With r²SCAN, we obtain for Au5Sr7 [C2/m, no. 12] a unit-cell volume (Z = 4) of 1622 Å³ and a volume per atom of 33.79 Å³. With r²SCAN, we obtain for Be2BaAs2 [I4/mmm, no. 139] a unit-cell volume (10 atoms) of 198.1 Å³. Calculations on Ir6NbBaSi4 [P6/mmm, no. 191] with PBEsol yield a unit-cell volume (Z = 1) of 193.5 Å³. Calculations on PtHf2Se6 [R-3, no. 148] with r²SCAN+D3(BJ) yield a unit-cell volume (hexagonal axes) of 652.0 Å³ and a number of formula units Z of 3. With r²SCAN, we obtain for Co4Ir3 [I4/mmm, no. 139] a unit-cell volume (14 atoms) of 174.8 Å³. Calculations on In2Pd2Ba7 [Cmmm, no. 65] with r²SCAN yield a unit-cell volume (22 atoms) of 932.1 Å³. With RPBE, we obtain for 6H-SiC [P63mc, no. 186] a unit-cell volume of 127.5 Å³ and a number of atoms in the cell of 12. With PBEsol, we obtain for NbTaZrHfGe2 [C2/c, no. 15] a unit-cell volume (24 atoms) of 432.2 Å³ and a volume per atom of 18.01 Å³. With r²SCAN, we obtain for BeV3N4 [P63mc] a unit-cell volume of 133.3 Å³ and a number of formula units Z of 2. Calculations on Ga2In2BAs5 [I-4m2, no. 119] with r²SCAN yield a unit-cell volume (20 atoms) of 458.6 Å³. With MACE-MPA-0 (machine-learned potential), we obtain for NbTa2TiO8 [Cmmm, no. 65] a unit-cell volume of 282.4 Å³ and a number of formula units Z of 2. Calculations on RuZrSn2O6 [R3m, no. 160] with MACE-MPA-0 (machine-learned potential) yield a unit-cell volume (hexagonal axes, Z = 3) of 423.0 Å³. With PBEsol, we obtain for IrMn3 [Pm-3m, no. 221] a unit-cell volume (Z = 1) of 45.56 Å³. With PET-MAD-S 1.6 (machine-learned potential), we obtain for BeSrS4 [P21/c, no. 14] (remark: doubtful: it relaxed to a cell whose proportions differ from the given one's by over 8%) a unit-cell volume (12 atoms) of 253.9 Å³. With PET-MAD-S 1.6 (machine-learned potential), we obtain for In3Al3P3Sb2As [Pmm2] a unit-cell volume (12 atoms) of 312.0 Å³. With r²SCAN, we obtain for NiMn3Ti2C [P4/mmm, no. 123] a unit-cell volume (7 atoms) of 86.03 Å³. With PBE+U, we obtain for In6Ni3Eu [Pmmn, no. 59] a unit-cell volume (20 atoms) of 412.8 Å³. Calculations on 2H-WS2 [P63/mmc] with r²SCAN+rVV10 yield a unit-cell volume of 108.4 Å³ and a number of formula units Z of 2. With vdW-DF-cx, we obtain for Zn2HgCdTe2Se2 [P2, no. 3] a unit-cell volume (8 atoms) of 232.2 Å³ and a volume per atom of 29.03 Å³. Calculations on Zn2Y [Imma, no. 74] with r²SCAN+rVV10 yield a unit-cell volume of 233.4 Å³, a number of atoms in the cell of 12 and a volume per atom of 19.45 Å³. Calculations on V3Mn2AgCa2O12 [I41/acd, no. 142] with r²SCAN+U yield a unit-cell volume (Z = 8) of 1987 Å³. Calculations on NiNb2Si2 [P4/mbm, no. 127] with PET-OMat-S (machine-learned potential) yield a unit-cell volume (10 atoms) of 146.0 Å³. Calculations on ScTeI [F-43m, no. 216] with r²SCAN+D4 yield a unit-cell volume (48 atoms) of 1634 Å³ and a volume per atom of 34.05 Å³. With AM05, we obtain for PbGe2 [P-6m2] a unit-cell volume of 346.9 Å³, a number of formula units Z of 4 and a volume per atom of 28.91 Å³. Calculations on ZnCdO2 [P3m1, no. 156] with LDA yield a unit-cell volume of 54.04 Å³ and a number of formula units Z of 1. Calculations on Ge3S2Se [P2/m, no. 10] with LDA yield a unit-cell volume of 232.4 Å³ and a number of formula units Z of 2. Calculations on Ni15Mn2Ca2 [R-3m, no. 166] with r²SCAN yield a unit-cell volume (hexagonal axes) of 723.3 Å³ and a number of atoms in the cell of 57. With PBEsol, we obtain for Ir2Si [Fm-3m, no. 225] a unit-cell volume of 175.1 Å³, a number of atoms in the cell of 12 and a volume per atom of 14.59 Å³. With r²SCAN, we obtain for Pd2Mo [R-3m, no. 166] a unit-cell volume (hexagonal axes) of 136.0 Å³ and a number of atoms in the cell of 9. With r²SCAN, we obtain for Nb3Ta3As5P [Cm, no. 8] a unit-cell volume of 413.0 Å³, a number of formula units Z of 2 and a volume per atom of 17.21 Å³. Calculations on ordered SnTe0.75Se0.25 [R3m, no. 160] with PBE yield a unit-cell volume (hexagonal axes, 24 atoms) of 791.6 Å³. Calculations on Mg2Cd2SeTe3 [R3m] with PBE yield a unit-cell volume (hexagonal axes) of 805.9 Å³ and a number of formula units Z of 3.